DFT results

Compound; Space group; Functional; Re εr at 633 nm wavelength; Imaginary permittivity ε″ at 633 nm
ErSi2; P6/mmm; r2SCAN; -20; 26
PdNiLa₂Si₄; Amm2, #38; r2SCAN; 0.69; 17
BaCuSn4; Cmcm; r2SCAN; -15; 20
SrAlGeF; P4/nmm; r2SCAN; 13; 1.3
Al₃Ag₂IrZr₂Hf; Amm2, #38; r2SCAN; 0.83; 16
Cu₂PtSc₃; P3̄m1, #164; r2SCAN; -4.0; 6.4
Zr4PtZn; I422; r2SCAN; -8.4; 19
CoV₅; Cmmm, #65; r2SCAN; -4.1; 27
Ga₃Ir₂Ca₂; C2/m, #12; r2SCAN; -4.4; 15
Ca₃Li₂N₆; Pmma, #51; r2SCAN; -5.4; 5.8
TiZr₄Sc; C2/c, #15; r2SCAN; -2.3; 27
SnInZn₂Ba; P4/nmm, #129; r2SCAN; 4.1; 20
AlInY₂C; P4/mmm, #123; r2SCAN; -0.51; 25
CuWTi₂; Fm3̄m, #225; r2SCAN; -7.1; 32
InSc₂YC; P4/mmm, #123; r2SCAN; 15; 15
PdN2Se; Cmcm; r²SCAN+rVV10; 0.17; 6.2
Sn₄Au₃MgBa₂; P4̄m2, #115; r2SCAN; 1.1; 15
ReNbSi; P6̄2m, #189; r2SCAN; 20; 24
Y2Pd5Ga; I4mm; r2SCAN; -2.1; 21
Cu7P; Fm-3m; r2SCAN; -16; 13
Bi₃ZnPd₁₂; P4/mmm, #123; r2SCAN; -2.7; 39
CrCoPt2; I4/mmm; r2SCAN; -9.9; 29
InTa₃; P4/mmm, #123; r2SCAN; 2.7; 23